Computed values

With r2SCAN+U, we obtain for In1 O2 V1 (space group C2/m) a product of resistivity and electron mean free path along the least favourable axis of 726 ×10⁻¹⁶ Ω m². With HSE06 hybrid DFT, we obtain for the (100) Ca2 S4 Zr1 surface (space group Pbam) (S termination above S and Ca, from the bulk band edges) a surface IP of 6.10 eV. Calculations on Ba1 Cu1 La1 O6 Ru1 (space group I-4) with r2SCAN+U yield a net spin moment of 0.00 Bohr magnetons per atom. Calculations on C1 O3 Ti3 (space group P2_1/m) with r2SCAN meta-GGA yield a hyperbolic bandwidth of 0.48 eV and an average interband contribution to Im(ε) in the 800–2500 nm range of 21. With r2SCAN meta-GGA, we obtain for Eu1 K1 O3 Pd1 (space group C2/m) (T = 300 K) an a-axis phonon thermal conductivity κ_ph of 4.3 W/(m·K), a lattice thermal conductivity κ_l in the b direction of 4.5 W/(m·K) and a κ_ph ∥ c of 1.4 W/(m·K). With r2SCAN meta-GGA, we obtain for Al2 Ga1 S6 Sc1 (space group C2/c) an electron DOS mass m_de of 1.6 m_0, an effective density of states for electrons at T = 300 K of 5.3e+19 cm⁻³, an energy offset of the second conduction band from the first of 0.25 eV, a hole mass of 1.4 m_0, a m_dh* of 2.8 m_0 and a 300 K effective density of valence-band states N_V of 1.2e+20 cm⁻³. With r2SCAN shifted to the HSE06 gap, we obtain for Na2MgSn (space group P63/mmc) a refractive index extrapolated to infinite wavelength of 3.91, a high-frequency dielectric constant of 15.3, an index of refraction at 589 nm of 4.46, a birefringence in the long-wavelength limit of 0.741, a birefringence at a wavelength of 589 nm of 1.639 and a direct absorption onset at α = 1 μm⁻¹ of 0.69 eV. With r2SCAN with HSE06 band edges, we obtain for Mo3P on CdTe(001) (remark: this method failed its lab check) an n-type SBH of 0.63 eV and a p-type SBH of 0.61 eV. With GGA-PBEsol, we obtain for Cr2CuC (space group Pmmn) a heat of formation of 0.06 eV/atom. Calculations on BiMgF5 (space group C2/c) with r2SCAN meta-GGA yield an effective electron mass in the b direction of 0.86 m_0, an electron effective mass perpendicular to the bc plane of 1.9 m_0 and a c-axis electron effective mass of 2.2 m_0. Calculations on Au2 Ge1 La1 Si1 (space group I4mm) with r2SCAN meta-GGA yield a total DOS at the Fermi energy calculated with SOC of 0.28 per eV per atom. Calculations on spinel LiCrGeO4 (space group Imma) with r2SCAN+U yield a modulus of the chromium nuclear quadrupole coupling e²Qq/h of 8.99 MHz, a highest pure quadrupole resonance frequency of chromium of 4.79 MHz, a V_zz(Ge) of -5.39 ×10²¹ V/m², a (V_xx − V_yy)/V_zz at the Ge site of 0.63, a modulus of the germanium nuclear quadrupole coupling e²Qq/h of 25.5 MHz and a highest pure quadrupole resonance frequency of germanium of 4.12 MHz.